Within vdW-DF3-opt2, vanadium aluminium carbide MAX phase [P63/mmc, no. 194] is found to have a unit cell volume (8 atoms) of 94.56 Å³.
Zr2HfN3 [P-3m1, no. 164] was studied in r2SCAN, where its unit cell volume equals 71.44 Å³ and its number of atoms in the cell equals 6.
Within HSE06, Ag2AsOF5 [Imm2, no. 44] is found to have a unit cell volume of 322.7 Å³ and a number of atoms in the cell of 18.
Within r2SCAN, Ti15O14N7 [R3, no. 146] is found to have a unit cell volume (hexagonal axes) of 1224 Å³, a number of atoms in the cell of 108 and a volume per atom of 11.33 Å³.
NdTe2 [P4/nmm] was studied in vdW-DF3-opt2, where its unit cell volume (6 atoms) equals 182.0 Å³.
Within BEEF-vdW, chalcopyrite zinc tin diphosphide [I-42d, no. 122] is found to have a unit cell volume (16 atoms) of 376.5 Å³ and a volume per atom of 23.53 Å³.
Within r2SCAN, BaSrIn4 [Imm2, no. 44] is found to have a unit cell volume of 375.8 Å³ and a number of formula units Z of 2.
Within GFN1-xTB (tight binding), TiGeSi4N8 [Pm, no. 6] is found to have a unit cell volume of 161.6 Å³ and a number of formula units Z of 1.
β-magnesium dihydride [Pa-3, no. 205] was studied in r2SCAN, where its unit cell volume (Z = 4) equals 109.7 Å³.
WMo2O8 [P-3m1, no. 164] was studied in LDA, where its unit cell volume (11 atoms) equals 161.5 Å³ and its volume per atom equals 14.68 Å³.
Hf4Ta3C7 [C2/m, no. 12] was studied in rev-vdW-DF2, where its unit cell volume equals 328.8 Å³ and its number of atoms in the cell equals 28.
Within r²SCAN+U, alpha-lithium pentaferrite is found to have a unit cell volume of 580.7 Å³ and a number of atoms in the cell of 56.
ordered Sn0.25Ge0.75Se [Pm, no. 6] was studied in rev-vdW-DF2, where its unit cell volume equals 196.2 Å³ and its number of atoms in the cell equals 8.
Within PBE, AuIn [P4/mmm, no. 123] is found to have a unit cell volume of 42.91 Å³, a number of formula units Z of 1 and a volume per atom of 21.45 Å³.
SrAg2Ge2 [I4/mmm] was studied in optB88-vdW, where its unit cell volume equals 225.8 Å³, its number of formula units Z equals 2 and its volume per atom equals 22.58 Å³.
Within LDA, La3ZnIn2 [P4/mmm, no. 123] is found to have a unit cell volume of 165.0 Å³ and a number of atoms in the cell of 6.
Within r²SCAN+rVV10, CsKGa2Br8 [R-3] is found to have a unit cell volume (hexagonal axes) of 1258 Å³ and a number of atoms in the cell of 36.
1T-HfS2 [P-3m1] was studied in SevenNet-0+D3(BJ) (machine-learned potential), where its unit cell volume equals 64.30 Å³ and its number of atoms in the cell equals 3.
Within rVV10, AsSeBr [P21/m, no. 11] is found to have a unit cell volume of 163.6 Å³ and a number of atoms in the cell of 6.
Within PET-OMat-S (machine-learned potential), MoVF6Cl2 [Fm-3m] (remark: not the ground state) is found to have a unit cell volume of 568.0 Å³ and a number of atoms in the cell of 40.
Cs2NaIrCl6 [P-3m1, no. 164] was studied in r2SCAN, where its unit cell volume (10 atoms) equals 298.1 Å³ and its volume per atom equals 29.81 Å³.
Within PBE, Cs2RbBiF6 [Fm-3m, no. 225] is found to have a unit cell volume (40 atoms) of 996.0 Å³ and a volume per atom of 24.90 Å³.
ZnHg2SeTe2 [P3m1, no. 156] was studied in LDA, where its unit cell volume equals 176.9 Å³ and its number of formula units Z equals 1.
Within r²SCAN+rVV10, Bi2Al2Te3S3 [Pm] is found to have a unit cell volume of 268.5 Å³ and a number of formula units Z of 1.